Computed values

| Compound | Space group | Functional | Vibrational contribution to the entropy at 50 K [J/(mol K)] | Vibrational contribution to the entropy at 100 K [J/(mol K)] | Vibrational contribution to the entropy at 200 K [J/(mol K)] | Vibrational contribution to the entropy at 298 K [J/(mol K)] | Vibrational contribution to the entropy at 600 K [J/(mol K)] | Vibrational contribution to the entropy at 1000 K [J/(mol K)] | observed |
|---|---|---|---|---|---|---|---|---|---|
| Ti2Pt2AlSb | I-42d | r2SCAN | 15.0 | 54.6 | 128.4 | 181.2 | 280.8 | 356.4 | - |
| Mg3B7O13F | R3c | r2SCAN | 5 | 31 | 127 | 230 | 511 | 778 | - |
| Na2B12H12 | P21/c | r2SCAN | 29 | 73 | 146 | 224 | 463 | 712 | - |
| NaTbSe2 | R-3m | r2SCAN+rVV10 | 18.4 | 57.2 | 116.0 | 153.6 | 222.0 | 272.4 | - |
| AuSb2Xe2F12 | P-1 | r2SCAN+rVV10 | 99 | 218 | 400 | 534 | 801 | 1012 | - |
| K3O(NO2) | I4cm | r2SCAN | 31.5 | 89.6 | 174.3 | 231.0 | 339.5 | 424.2 | - |
| MgHfWO6 | P42nm | r2SCAN | 11.7 | 39.6 | 106.2 | 165.6 | 297.9 | 406.8 | - |
| C4H14Al2N2O10P2 | P2_1/c | r2SCAN+rVV10 | 24 | 78 | 201 | 316 | 626 | 938 | - |
| Fe2MnAl | I4mm | r2SCAN | 5.2 | 27.2 | 73.6 | 108.0 | 174.0 | 224.4 | - |
| Sr3FeN3 | Cmcm | r2SCAN | 16.1 | 56.7 | 130.9 | 186.9 | 298.2 | 385.0 | - |
| Y2O2(SeO4) | I4_1/acd | r2SCAN | 9.0 | 39.6 | 108.9 | 169.2 | 301.5 | 409.5 | - |
| Np(P2S6)2 | I4_1/a | r2SCAN | 66 | 170 | 345 | 478 | 745 | 955 | - |
| perovskite SrIrO3 | Pnma | r2SCAN | 9.0 | 33.0 | 80.0 | 118.0 | 196.0 | 257.5 | - |
| hübnerite (MnWO4) | - | r2SCAN+U | 7.8 | 28.8 | 76.2 | 116.4 | 204.6 | 277.2 | standard entropy 135 J/(mol K) (monoclinic, 298 K) |
| Heusler Fe2TiSn | - | r2SCAN | 6.8 | 32.0 | 81.6 | 117.2 | 184.4 | 234.4 | - |
| V8N | P4_2/mnm | r2SCAN | 7.2 | 43.2 | 133.2 | 204.3 | 348.3 | 459.9 | - |
| Pb3Zn3(TeO6)(PO4)2 | P321 | r2SCAN | 74 | 193 | 389 | 543 | 874 | 1150 | - |
| orthorhombic CoSe2 | Pnnm | r2SCAN | 6.0 | 26.7 | 66.0 | 93.0 | 143.4 | 181.5 | CoSe2 (phase not stated): standard entropy 97.2 J/(mol K) (298.15 K, third law heat capacity) |
| HgBi2 | P-3m1 | r2SCAN+rVV10 | 51.6 | 96.3 | 146.1 | 175.5 | 227.7 | 265.8 | - |
| K3Cu(CN)4 | R3c | r2SCAN | 48 | 127 | 256 | 347 | 524 | 664 | - |
| SrAgScSe2S | Cmcm | r2SCAN | 33.0 | 91.2 | 176.4 | 232.2 | 334.2 | 409.8 | - |
| MgTiRhAl | F-43m | r2SCAN | 5.2 | 25.2 | 68.4 | 101.6 | 166.8 | 216.8 | - |
| AgCrO2F2 | P2_1/m | r2SCAN+U | 16.8 | 46.8 | 103.2 | 148.2 | 240.6 | 314.4 | - |
| RbAg(NO3)2 | P2_1/c | r2SCAN | 47 | 113 | 205 | 268 | 401 | 515 | - |